DFT results

hambergite (Be2(BO3)(OH)) was studied in r2SCAN meta-GGA, where its vibrational entropy at 50 K equals 1.6 J/(mol K), its vibrational entropy at 100 K equals 10.4 J/(mol K), its vibrational entropy at 200 K equals 38.4 J/(mol K), its vibrational entropy at 298 K equals 69.6 J/(mol K), its vibrational entropy at 600 K equals 157.6 J/(mol K) and its vibrational entropy at 1000 K equals 241.6 J/(mol K).